First-principles data

Crystal	Space group	Theory	Result
MnTeS2	P2/m	r2SCAN+rVV10	volume 23.4 Å³ per atom
KSr2PuO5	Immm	r2SCAN+U	formation energy -2.90 eV per atom